DFT results

PBEsol predicts that Mg2GaBiN4 (Pmc21) has a unit-cell volume of 216.6 Å³ and a number of atoms in the cell of 16.

HSE06 gives Y5ScAl2O2 (Amm2) a unit-cell volume of 418.9 Å³ and a number of formula units Z of 2.

PBE+D3(BJ) predicts that Nb3Se2S4 (P1) has a unit-cell volume of 174.5 Å³ and a number of formula units Z of 1.

r²SCAN gives Y2ZrInC (P4/mmm) a unit-cell volume of 110.1 Å³, a number of atoms in the cell of 5 and a volume per atom of 22.01 Å³.